First-principles data

crystal & symmetry & theory & result \\
\hline
Cs2TcIBr5 & I4mm & r2SCAN+rVV10 & in-plane (ab) hole effective mass 1.6 mₑ; hole effective mass along [001] 1.0 mₑ \\
TlGaSiO$_4$ & #173 & r2SCAN & in-plane (ab) hole effective mass 7.0 mₑ; hole effective mass along [001] 3.6 mₑ \\
Se2S & C2 & r2SCAN+rVV10 & hole mass 15° off the c-axis 0.32 mₑ; hole effective mass at 15° from the normal to the bc plane 0.73 mₑ; effective mass of holes in the b direction 0.96 mₑ \\
TlPmCdCl6 & P-31c & r2SCAN+rVV10 & in-plane (ab) hole effective mass 1.8 mₑ; hole effective mass along [001] 0.95 mₑ \\
Ce$_3$NbO$_4$S$_3$ & #55 & r2SCAN & effective mass of holes in the a direction 17 mₑ \\
TaAsPCl$_{13}$ & #36 & r2SCAN+rVV10 & effective mass of holes in the b direction 4.0 mₑ; effective mass of holes in the a direction 7.2 mₑ; hole effective mass along [001] 13 mₑ \\
Ba2Sb2O7 & Imma & r2SCAN & hole effective mass along [001] 1.2 mₑ; effective mass of holes in the b direction 1.9 mₑ; effective mass of holes in the a direction 4.8 mₑ \\
RbAg2AsO4 & I-42m & r2SCAN & in-plane (ab) hole effective mass 1.2 mₑ; hole effective mass along [001] 2.2 mₑ \\
Bi$_3$V$_{16}$O$_{32}$ & #1 & r2SCAN+U & hole mass along an axis tilted 3° from [1−10] 10 mₑ; hole mass along an axis tilted 10° from [111] 15 mₑ; hole mass along an axis tilted 9° from [11−1] 31 mₑ \\
orthorhombic-I ZrO2 & Pbca & r2SCAN & hole effective mass along [001] 1.8 mₑ; effective mass of holes in the a direction 2.8 mₑ; effective mass of holes in the b direction 9.7 mₑ \\
CeY$_2$UO$_8$ & #47 & r2SCAN & effective mass of holes in the a direction 0.74 mₑ; hole effective mass along [001] 0.81 mₑ; effective mass of holes in the b direction 3.2 mₑ \\
Li4FeTeO6 & C2 & r2SCAN+U & m$_h$ at 15° to [100] 5.3 mₑ; effective mass of holes at 15° to the ab-plane normal 10 mₑ; effective mass of holes in the b direction 48 mₑ \\
NaCaInBr$_4$ & #74 & r2SCAN+rVV10 & effective mass of holes in the b direction 0.81 mₑ; effective mass of holes in the a direction 1.3 mₑ; hole effective mass along [001] 7.6 mₑ \\
scheelite-type NaErW$_2$O$_8$ & #82 & r2SCAN & in-plane (ab) hole effective mass 2.6 mₑ; hole effective mass along [001] 14 mₑ \\
BiOF (bismuthyl fluoride) & #14 & r2SCAN & effective mass of holes in the b direction 1.7 mₑ; m$_h$ at 13° to [100] 2.2 mₑ; effective mass of holes at 13° to the ab-plane normal 5.1 mₑ \\
CaHoCuSe$_3$ & #63 & r2SCAN & hole effective mass along [001] 0.55 mₑ; effective mass of holes in the a direction 0.94 mₑ; effective mass of holes in the b direction 2.1 mₑ \\